DFT results

Formula & Space group & Case & Theory & Remark & Result \\
\hline
monoclinic ScSb$_2$Se$_2$S$_2$Br & C2/m, No. 12 & -2% uniaxial strain along [010] & rVV10 & - & frequency of the lowest Γ-point optical mode (negative values denote imaginary frequencies) 47.08 cm^-1 \\
amorphous-SiO$_2$/mostly crystalline HfO$_2$ interface with an oxide layer of Ti at a dose of 3.6×10¹⁴ cations per cm² & - & - & r2SCAN with HSE06's opening & a learned potential made the glass; this method failed its lab check & calculated slab band gap 4.340 eV \\
A15 V$_3$Pd & - & - & SevenNet-l3i5 (machine-learned potential) & - & heat of formation -0.1 eV per atom \\
CrBO3 & R-3c & - & r2SCAN+U & - & net magnetization 0.6 Bohr magnetons per atom \\
RbMgH2F & P4/mmm & - & r²SCAN & - & heat of formation -1.4 eV per atom \\
Cr3Si-type Nb$_3$Si & - & - & r²SCAN & - & plasma frequency 4.1 eV; r.m.s. band velocity at the Fermi level 0.30 ×10⁶ m/s; ω$_{log}$ 17 meV; coupling-weighted RMS phonon energy 19 meV; Eliashberg function moment 2∫ω α²F(ω) dω 620 meV²; λ-weighted median phonon energy 17 meV \\
orthorhombic La$_2$Au$_3$Ge$_5$ & Ibam, No. 72 & - & r²SCAN & - & product of resistivity and electron mean free path along the least favourable axis 46.6 ×10⁻¹⁶ Ω m² \\
cubic TaMoMn$_4$ & F$\bar{4}$3m, No. 216 & - & r²SCAN & - & reflectivity at 450 nm 55 %; reflectivity at 550 nm 56 %; reflectivity at 633 nm 58 %; reflectivity at 650 nm 58 % \\
rhombohedral Be$_2$Cd$_2$S$_3$Te & R3m, No. 160 & - & GGA-PBEsol & - & hole effective mass (harmonic mean over directions) 0.356 mₑ; shear modulus (VRH average) 24.88 GPa; E$_{VRH}$ 66.18 GPa; C$_{11}$ 95.20 GPa; C$_{12}$ 45.40 GPa \\
monoclinic Li$_2$BiNpTe$_4$ & P2/m, No. 10 & - & r2SCAN+rVV10 & - & mean Li Bader volume 4.3 Å³; mean Bi Bader volume 26.0 Å³; mean Np Bader volume 23.6 Å³; mean Te Bader volume 44.7 Å³ \\
trigonal Ba$_3$Y$_2$WO$_9$ & P$\bar{3}$m1, No. 164 & hole transport & r2SCAN + SOC & - & 300 K Seebeck coefficient when doped to 1e+18 carriers per cubic centimeter 636 uV/K; 300 K Seebeck coefficient when doped to 1e+19 carriers per cubic centimeter 440 uV/K; 300 K Seebeck coefficient when doped to 1e+20 carriers per cubic centimeter 261 uV/K; 300 K Seebeck coefficient when doped to 1e+21 carriers per cubic centimeter 147 uV/K \\
cubic CsAuSiTe$_3$ & P2$_1$3, No. 198 & - & r2SCAN+rVV10 & - & heat of formation -0.4 eV per atom \\